First-principles data

r2SCAN+rVV10 with HSE06 band edges gives F on the Se site in CsSnSe₃ in P1̄, triclinic (atomic position 2i: 0.34, 0.21, 0.95) (remark: further charges may be stable) a transition level ε(+/-) measured from the VBM of 1.52 eV and a transition level ε(+/-) measured down from the CBM of 0.37 eV.
r2SCAN+rVV10 predicts that KTa₆Ni₃₀Cu₆Te₆ in Cmmm, orthorhombic has a mean atomic volume of 15.1 Å^3/atom.
HSE06 predicts that rock-salt PbSe in Fm-3m (-1% biaxial strain in the (110) plane) has a computed minimum direct band gap of 0.649 eV. Experiment gives unstrained PbSe (rocksalt, Fm-3m) a smallest direct gap of 0.29 eV (300 K, direct).
r2SCAN+rVV10 predicts that Cs2RbBAs2 in C2/c has a shear modulus of 7.0 GPa, an E-modulus of 18.5 GPa, a Poisson's ratio of 0.31, a ρ of 3.85 g/cm³, a bulk modulus (K) of 16.6 GPa and a universal anisotropy factor AU of 0.51.
r²SCAN gives Hf3GeO8 in P-43m (remark: without LO-TO splitting) a highest-frequency Γ mode without LO–TO splitting of 761 cm-1.
r²SCAN predicts that Sr₃Ag₄Sn₂ in C2/m, monoclinic has a formation energy per atom of -0.41 eV atom⁻¹.
r²SCAN gives SrScAu₂ in P4/mmm, tetragonal a colour parameter L* of 69, a color coordinate a* of 9, a CIE 1976 b* coordinate of -3 and a C*ab of 10.
DD-RSH-CAM predicts that N on the Se site in AgMg₂InSe₄ in I4̄2m, tetragonal (remark: further charges may be stable) has a transition level ε(+/0) measured from the VBM of 0.63 eV, a transition level ε(+/0) measured down from the CBM of 2.26 eV, a transition level ε(0/-) measured from the VBM of 0.96 eV and a transition level ε(0/-) measured down from the CBM of 1.93 eV.
r²SCAN gives CaVNiAs2 in I-4m2 a 11 component of the elastic stiffness tensor in Voigt notation of 148 GPa, a 12 component of the elastic stiffness tensor in Voigt notation of 45.8 GPa, a 13 component of the elastic stiffness tensor in Voigt notation of 53.1 GPa, a 33 component of the elastic stiffness tensor in Voigt notation of 78.0 GPa, a 44 component of the elastic stiffness tensor in Voigt notation of 13.0 GPa and a 66 component of the elastic stiffness tensor in Voigt notation of 49.2 GPa.
r2SCAN+SOC predicts that β-SiB₃ has an intrinsic conductivity normalised by the relaxation time τ at 900 K of 0.00069 ×10¹⁸ per Ω m s.
r²SCAN predicts that Ir₂VIn in P4/mmm, tetragonal has a distance between the nearest iridium and vanadium atoms of 2.61 angstrom and a distance between the nearest iridium and indium atoms of 2.88 angstrom.
r²SCAN gives WMo5C6 in P-6m2 an ab-plane electron-phonon resistivity at 300 K of 8.388 μΩ·cm, a phonon-limited electrical resistivity ρc at 300 K of 12.57 μΩ·cm, a λep of 0.179 and an electron mean free path (EMFP) at 300 K of 22.03 nm.
r2SCAN+rVV10 gives Sr₂AuAs₂ in C2/m, monoclinic a shear modulus of 30.6 GPa, an E-modulus of 77.4 GPa, a Poisson's ratio of 0.27, a ρ of 6.61 g/cm³, a bulk modulus (K) of 53.7 GPa and a universal anisotropy factor AU of 0.73.
HSE06 predicts that Ba₃MgU₂O₉ in P3̄m1, trigonal has a largest magnitude of the magnetisation integrated over one U-centred atomic sphere of 0.86 μB.
r²SCAN gives Ba₂Sr(AsO₄)₂ in R3̄m, rhombohedral a formation energy per atom of -2.51 eV atom⁻¹.
r2SCAN+rVV10 predicts that Pm-3n Nb3Sn(110) on Ima2 Ca2Al2O5(010) has a shortest interatomic distance across the interface of 2.02 angstrom and an interface dipole barrier of 0.490 eV.
r2SCAN+U gives Ga₂CrVO₆ in R3, rhombohedral (temperature: 300 K) a lattice component of thermal conductivity (κl) of 9.3 W/(m K), an isotopically pure lattice thermal conductivity of 9.3 W/(m K), a lattice thermal conductivity κL for 100 nm grains of 6.0 W/(m K), a phononic thermal diffusivity of 3.0 mm²/s, a constant-volume heat capacity of 3.11 MJ/(m³ K) and a heat-capacity-weighted anharmonic linewidth (% of frequency) of 1.9.
r²SCAN gives the (103) surface of Co4Ni3 in I4/mmm a surface energy γ of 2.54 J/m2.
PBEsol predicts that La on the Sr site in Ba₂SrCl₆ in Immm, orthorhombic (1/4 substitution) has a cell spin magnetic moment of 1 μB and a largest atomic spin magnetic moment of 0.421 μB.
r²SCAN predicts that Ca₂Ni₃CuGa₄ in P4̄m2, tetragonal has an imaginary dielectric function ε2 (interband only) at 3 eV of 7.6 and an imaginary dielectric function ε2 (interband only) at 5 eV of 5.6.
HSE06 predicts that ordered Hf₀.₅Ti₁.₅Mn in P4/mmm, tetragonal (remark: doubtful: it includes the strain energy of another functional's geometry) has a formation energy per atom of 0.36 eV atom⁻¹.
r2SCAN+rVV10 predicts that Ba₃Pd₂Sb₄ in C2/m, monoclinic has a 46 component of the elastic stiffness tensor in Voigt notation of 1.5 GPa.
r2SCAN+SOC gives RuSbAs in Pmn2₁, orthorhombic (remark: The undoped crystal's own electrons and holes change the coefficient by 10 μV/K or more up to 10¹⁹ per cm³ at 600 K and up to 10²⁰ at 900 K, and the second set's often at heavier doping and lower temperature too. Those values hang on the gap, and on giving electrons and holes the same relaxation time. r2SCAN usually makes a gap too narrow. HSE06 gives these bands a gap of 0.72 eV) a thermopower of the undoped material at 300 K assuming DOS-proportional scattering of -34 μV/K, a thermopower of the undoped material at 600 K assuming DOS-proportional scattering of -136 μV/K and a thermopower of the undoped material at 900 K assuming DOS-proportional scattering of -141 μV/K.
r2SCAN+SOC predicts that NbIrGe in Pnma (remark: The undoped crystal's own electrons and holes change the coefficient by 10 μV/K or more up to 10²¹ per cm³ at 300 K, up to 10²¹ at 600 K and up to 10²¹ at 900 K, and the second set's often at heavier doping and lower temperature too. Those values, of which some even have their sign reversed, hang on the overlap, and on giving electrons and holes the same relaxation time) has an intrinsic conductivity normalised by the relaxation time τ at 300 K of 56 ×10¹⁸ per Ω m s, an intrinsic conductivity normalised by the relaxation time τ at 600 K of 57 ×10¹⁸ per Ω m s and an intrinsic conductivity normalised by the relaxation time τ at 900 K of 59 ×10¹⁸ per Ω m s.